Simulation summary

We ran DFT-HSE06 on IrTaO4 (I41md) and found that its volume of the conventional unit cell is 270.7 Å³ and its number of atoms in the cell is 24.
We ran r²SCAN+rVV10 on Rb2CrTe2 (Cmce) and found that its unit cell volume (Z = 4) is 703.2 Å³ and its volume per atom is 35.16 Å³.
We ran PBE0+SOC on monoclinic Ga₃AlIn₂As₄Sb₂ (Cm, no. 8) and found that its unit cell volume (Z = 2) is 642.0 Å³.
We ran DFT-PBEsol on tetragonal MnMgCs₂F₆ (P4/mmm, no. 123) and found that its conventional cell volume is 151.9 Å³ and its number of formula units Z is 1.
When NaCa2Fe3O9 (P-3c1) is calculated with DFT-r2SCAN, the unit cell volume (Z = 2) is 307.5 Å³ and the volume per atom is 10.25 Å³.
We ran rev-vdW-DF2 on tetragonal Tl₂Li₂OBr₂ (I4/mmm, no. 139) and found that its cell volume is 320.6 Å³ and its number of formula units Z is 2.
We ran r²SCAN0 on Li2BeF4 (R-3) and found that its unit cell volume (hexagonal axes) is 1323 Å³ and its number of atoms in the cell is 126.
When monoclinic HfSrSb₆ (Cm, no. 8) is calculated with DFT-PBE, the volume of the conventional unit cell is 465.4 Å³, the number of formula units Z is 2 and the volume per atom is 29.09 Å³.
We ran DFT-r2SCAN on W2NiAl3 (R-3m) and found that its unit cell volume (hexagonal axes, Z = 3) is 244.8 Å³ and its volume per atom is 13.60 Å³.
When Ca2Ir3Pb (R-3m) is calculated with DFT-r2SCAN, the unit-cell volume (hexagonal axes) is 356.6 Å³ and the number of formula units Z is 3.
We ran DFT-r2SCAN on HfZr3W3 (P6mm) and found that its unit-cell volume is 137.5 Å³ and its number of atoms in the cell is 7.
We ran r²SCAN+D3(BJ) on trigonal Hf₃S₄SeTe (P3m1, no. 156) and found that its unit cell volume is 215.2 Å³ and its number of atoms in the cell is 9.